{"formula": "CdTe2", "sg": "Pa-3", "xc": "r2SCAN+rVV10", "unit-cell volume [Å³]": 369.1, "number of atoms in the cell": 12, "volume per atom [Å³]": 30.76}
{"formula": "Rb2S (rubidium sulfide)", "sg": "No. 136", "xc": "LDA", "unit cell volume (6 atoms) [Å³]": 259.7}
{"formula": "TiPtSe4", "sg": "P-3m1", "xc": "GFN1-xTB (tight binding)", "remark": "doubtful: it relaxed to a cell whose proportions differ from the given one's by over 8%", "unit cell volume (6 atoms) [Å³]": 113.4}
{"formula": "MgHgS2", "sg": "P-4m2", "xc": "LDA", "unit-cell volume [Å³]": 92.40, "number of formula units Z": 1}
{"formula": "KCu2Si2", "sg": "No. 139", "xc": "r²SCAN", "volume of the unit cell [Å³]": 174.7, "number of formula units Z": 2, "volume per atom [Å³]": 17.47}
{"formula": "NaSr6Mg23", "sg": "No. 225", "xc": "r²SCAN", "conventional cell volume [Å³]": 3403, "number of atoms in the cell": 120, "volume per atom [Å³]": 28.36}
{"formula": "Nb2CO", "sg": "R-3m", "xc": "PBEsol", "cell volume (hexagonal axes, Z = 3) [Å³]": 135.6, "volume per atom [Å³]": 11.30}
{"formula": "vulcanite copper monotelluride", "xc": "LAK", "volume of the conventional unit cell (4 atoms) [Å³]": 102.1}
{"formula": "BaAgAsSe3", "sg": "P21/m", "xc": "PBEsol", "cell volume V (12 atoms) [Å³]": 296.0, "volume per atom [Å³]": 24.66}
{"formula": "NaAs3O4Br2", "sg": "No. 38", "xc": "r²SCAN", "conventional cell volume [Å³]": 318.1, "number of formula units Z": 2}
{"formula": "HfPdCu", "sg": "No. 123", "xc": "optPBE-vdW", "volume of the conventional unit cell [Å³]": 98.08, "number of atoms in the cell": 6, "volume per atom [Å³]": 16.35}
{"formula": "Zr2S", "sg": "No. 129", "xc": "r2SCAN+rVV10", "cell volume V [Å³]": 118.3, "number of atoms in the cell": 6}
{"formula": "HfTa2TiSi2", "sg": "No. 26", "xc": "r2SCAN+SOC", "unit cell volume (12 atoms) [Å³]": 196.5}
{"formula": "Sn2SeTe", "sg": "No. 166", "xc": "HSEsol", "unit cell volume (hexagonal axes) [Å³]": 685.1, "number of formula units Z": 6}
{"formula": "ZnW2O5", "sg": "No. 1", "xc": "r²SCAN", "volume of the conventional unit cell (Z = 4) [Å³]": 355.2}
{"formula": "TiPt2Ni", "sg": "P4/mmm", "xc": "PBEsol", "cell volume (4 atoms) [Å³]": 54.78, "volume per atom [Å³]": 13.69}
{"formula": "Ca4AsSe2Cl", "sg": "No. 139", "xc": "PBEsol", "cell volume V [Å³]": 404.5, "number of formula units Z": 2}
{"formula": "Ga4PAsBi2", "sg": "No. 8", "xc": "PET-OMat-S (machine-learned potential)", "unit cell volume [Å³]": 445.1, "number of atoms in the cell": 16, "volume per atom [Å³]": 27.82}
{"formula": "orthorhombic barium germanate", "xc": "PBEsol", "unit cell volume (Z = 4) [Å³]": 335.8}
{"formula": "Cd6HfO8", "sg": "No. 225", "xc": "HSE06", "unit cell volume [Å³]": 828.6, "number of formula units Z": 4}
{"formula": "RbHgClF2", "sg": "No. 123", "xc": "r²SCAN", "cell volume V (5 atoms) [Å³]": 110.5, "volume per atom [Å³]": 22.09}
{"formula": "CaRh2P2", "sg": "No. 139", "xc": "SevenNet-0 (machine-learned potential)", "unit cell volume [Å³]": 160.9, "number of formula units Z": 2, "volume per atom [Å³]": 16.09}
{"formula": "KBiHfS4", "sg": "No. 25", "xc": "r²SCAN", "unit-cell volume [Å³]": 407.0, "number of atoms in the cell": 14}
{"formula": "K4Ga4SSe7", "sg": "No. 156", "xc": "r2SCAN+D3(BJ)", "cell volume [Å³]": 470.5, "number of formula units Z": 1}
{"formula": "Nb4Ru", "sg": "R-3m", "xc": "r²SCAN", "unit cell volume (hexagonal axes) [Å³]": 254.5, "number of formula units Z": 3, "volume per atom [Å³]": 16.97}
{"formula": "In(SO4)(OH)", "sg": "Cc", "xc": "r²SCAN", "volume of the conventional unit cell [Å³]": 392.0, "number of atoms in the cell": 32}
{"formula": "LiSrFe4P4", "sg": "P4/mmm", "xc": "r²SCAN", "cell volume (Z = 1) [Å³]": 150.0}
{"formula": "Na2CsNbO4", "sg": "I-42m", "xc": "HSE06", "unit cell volume (Z = 2) [Å³]": 290.6}
{"formula": "Cu3Au-type MnNi3", "xc": "r²SCAN", "volume of the conventional unit cell (Z = 1) [Å³]": 44.68}
{"formula": "o-terbium manganite", "xc": "PBEsol", "volume of the unit cell (20 atoms) [Å³]": 221.2}
{"formula": "RbTi10O3N8", "sg": "R-3m", "xc": "r2SCAN+rVV10", "volume of the unit cell (hexagonal axes, Z = 3) [Å³]": 665.3}
{"formula": "GeSc2Se2Te2", "sg": "No. 44", "xc": "CHGNet 0.3.0 (machine-learned potential)", "unit cell volume [Å³]": 375.9, "number of atoms in the cell": 14}